First-principles data

Ba5As3H (P63/mcm) by r2SCAN+rVV10 -> splitting of the top two valence bands 0.45 eV
arsenolite (As4O6) (Fd-3m) by r2SCAN+rVV10 -> splitting of the top two valence bands 0.00 eV
Sr2GeSb2 (P21/c) by r2SCAN+rVV10 -> splitting of the top two valence bands 0.05 eV
CsPHS3 (Cm) by r2SCAN+rVV10 -> splitting of the top two valence bands 0.43 eV
C18H20N4O6 (P-1) by r2SCAN+rVV10 -> splitting of the top two valence bands 0.00 eV
ThNH (F-43m) by r2SCAN -> splitting of the top two valence bands 0.26 eV
(S8)3(AsI3) (R3m) by r2SCAN+rVV10 -> splitting of the top two valence bands 0.00 eV
Rb2SrSn2Te4 (C2/m) by r2SCAN+rVV10 -> splitting of the top two valence bands 0.55 eV